Calculated properties

crystal; space group; method; Re(ε) at 633 nm; absorptive part ε2 of the complex permittivity for 633 nm light
Y2Zn2Al; Cmmm; r²SCAN; -2.4; 13
orthorhombic MgSi; Cmcm, orthorhombic; r²SCAN; 6.1; 10
MoSi; P213; r²SCAN; 6.9; 11
tetragonal BaPtSi3; I4mm, tetragonal; r²SCAN; -0.71; 11
Sc8P4Se3; C2/m; r²SCAN; 3.3; 6.7
PtAl; C2/m; r²SCAN; 8.7; 16
C24H24Cl6Sb; P-1; r2SCAN+rVV10; 4.8; 2.2
rhombohedral Ba2SrPt9; R-3m, rhombohedral; r²SCAN; -5.0; 23